DFT results

1. orthorhombic La2Co3 (Fdd2): r2SCAN meta-GGA resistivity–mean free path product along the worst axis 53.2 ×10⁻¹⁶ Ω m², transport spin polarization Pt 91 %
2. tetragonal Zr2AgAl (I4/mmm): r2SCAN meta-GGA resistivity–mean free path product along the worst axis 17.0 ×10⁻¹⁶ Ω m²
3. tetragonal SrCrIn5 (P4/mmm): r2SCAN meta-GGA resistivity–mean free path product along the worst axis 18.3 ×10⁻¹⁶ Ω m², transport spin polarization Pt -2 %
4. trigonal K2Hg7 (P-3m1): r2SCAN meta-GGA resistivity–mean free path product along the worst axis 24.6 ×10⁻¹⁶ Ω m²
5. orthorhombic SrAu2Zn5 (Immm): r2SCAN meta-GGA resistivity–mean free path product along the worst axis 14.4 ×10⁻¹⁶ Ω m²
6. orthorhombic Fe5CoGa2 (Pbam): r2SCAN meta-GGA resistivity–mean free path product along the worst axis 17.7 ×10⁻¹⁶ Ω m², transport spin polarization Pt 67 %
7. tetragonal Ti3Mn2Pt (P4/mmm): r2SCAN meta-GGA resistivity–mean free path product along the worst axis 30.2 ×10⁻¹⁶ Ω m²
8. tetragonal Sr2NiIr3Si4 (P-4m2): r2SCAN meta-GGA resistivity–mean free path product along the worst axis 47.3 ×10⁻¹⁶ Ω m², transport spin polarization Pt 6 %
9. monoclinic Ni2Zn2Ga (C2/m): r2SCAN meta-GGA resistivity–mean free path product along the worst axis 17.0 ×10⁻¹⁶ Ω m²
10. tetragonal V5W4Ru (P4/mmm): r2SCAN meta-GGA resistivity–mean free path product along the worst axis 12.8 ×10⁻¹⁶ Ω m²
11. PrCuSi (P63/mmc): r2SCAN meta-GGA resistivity–mean free path product along the worst axis 59.4 ×10⁻¹⁶ Ω m²
12. monoclinic Ir2Ga9 (P21/c): r2SCAN meta-GGA resistivity–mean free path product along the worst axis 47.0 ×10⁻¹⁶ Ω m²
13. orthorhombic Fe3NiRh2 (Cmmm): r2SCAN meta-GGA resistivity–mean free path product along the worst axis 11.3 ×10⁻¹⁶ Ω m², transport spin polarization Pt 56 %
14. tetragonal CrNiRh2 (P4/mmm): r2SCAN meta-GGA resistivity–mean free path product along the worst axis 7.05 ×10⁻¹⁶ Ω m², transport spin polarization Pt 46 %
15. ScPd5Au6 (Immm): r2SCAN meta-GGA resistivity–mean free path product along the worst axis 13.4 ×10⁻¹⁶ Ω m²
16. CaRh2Sn (P4/mmm): r2SCAN meta-GGA resistivity–mean free path product along the worst axis 38.2 ×10⁻¹⁶ Ω m²
17. monoclinic Pt2Bi3Sb (P21): r2SCAN+rVV10 resistivity–mean free path product along the worst axis 39.6 ×10⁻¹⁶ Ω m²
18. orthorhombic YSb3 (Pmm2): r2SCAN+rVV10 resistivity–mean free path product along the worst axis 643 ×10⁻¹⁶ Ω m²
19. orthorhombic BaAg3In3 (Pmmn): r2SCAN meta-GGA resistivity–mean free path product along the worst axis 31.6 ×10⁻¹⁶ Ω m²
20. monoclinic Sc4Ta2Ga3C3 (C2/c): r2SCAN meta-GGA resistivity–mean free path product along the worst axis 71.0 ×10⁻¹⁶ Ω m²
21. orthorhombic Fe2Rh3Pt3 (Pmmm): r2SCAN meta-GGA resistivity–mean free path product along the worst axis 9.70 ×10⁻¹⁶ Ω m², transport spin polarization Pt 28 %
22. monoclinic Ba2Sr4Ca5 (C2/m): r2SCAN meta-GGA resistivity–mean free path product along the worst axis 96.6 ×10⁻¹⁶ Ω m²
23. tetragonal BaMg8Al4 (I4/mmm): r2SCAN meta-GGA resistivity–mean free path product along the worst axis 23.4 ×10⁻¹⁶ Ω m²
24. Ba2MgIn3Ge4 (P-4m2): r2SCAN meta-GGA resistivity–mean free path product along the worst axis 202 ×10⁻¹⁶ Ω m²